Computed values

r2SCAN+rVV10 run on EuRuB in P4/nmm finished: E above hull = 18 meV/atom, E_coh per atom = 5.48 eV per atom, DOS at EF = 0.65 per eV per atom, band value of the electronic specific heat coefficient = 4.56 mJ/(mol K²), theoretical density = 7.18 g/cm3
PBEsol+DMFT run on Co7Sn in Fm-3m finished: electronic specific heat coefficient Cel/T = 78.184 mJ/(mol K²)
r2SCAN run on Ca2Au2Al6Si3 in I4mm, No. 107 finished: E above hull = 57 meV/atom, E_coh per atom = 4.01 eV per atom, DOS at EF = 0.29 per eV per atom, band value of the electronic specific heat coefficient = 8.8 mJ/(mol K²), theoretical density = 4.87 g/cm3, formation energy E_f calculated with spin–orbit coupling (SOC) = -0.448 eV per atom
r2SCAN run on MnNi2PdPt in P2_1/m, No. 11 finished: E above hull = 98 meV/atom, E_coh per atom = 4.69 eV per atom, DOS at EF = 0.73 per eV per atom, band value of the electronic specific heat coefficient = 8.60 mJ/(mol K²), theoretical density = 11.92 g/cm3, formation energy E_f calculated with spin–orbit coupling (SOC) = -0.221 eV per atom
r2SCAN run on YAg3Zn in P21/m finished: E above hull = 47 meV/atom, E_coh per atom = 3.07 eV per atom, DOS at EF = 0.36 per eV per atom, band value of the electronic specific heat coefficient = 4.25 mJ/(mol K²), theoretical density = 8.18 g/cm3
r2SCAN run on Ca2LaPd in Pnma, No. 62 finished: E above hull = 36 meV/atom, E_coh per atom = 3.45 eV per atom, DOS at EF = 0.96 per eV per atom, band value of the electronic specific heat coefficient = 9.08 mJ/(mol K²), theoretical density = 4.20 g/cm3
r2SCAN run on Si5O(PO4)6 in R-3, No. 148 finished: average atomic volume at 300 K = 12.13 Å3/atom, ρ(300 K) = 2.76 g/cm3, static bulk modulus = 86 GPa, bulk modulus B at 0 K = 86 GPa, bulk modulus B at 300 K = 86 GPa, constant-pressure heat capacity at 300 K = 518 J/(mol K)
r2SCAN run on CaPt5Sb in R-3, No. 148 finished: E above hull = 30 meV/atom, E_coh per atom = 5.31 eV per atom, DOS at EF = 0.74 per eV per atom, band value of the electronic specific heat coefficient = 12.18 mJ/(mol K²), theoretical density = 14.73 g/cm3, formation energy E_f calculated with spin–orbit coupling (SOC) = -0.554 eV per atom